First-principles data

Cu4MnSe4 (I-42m) was studied in derived from the RPA on formation and cohesion (on r2SCAN's orbitals), where its −ΔHf per unit mass (RPA) equals 0.449 kJ/g.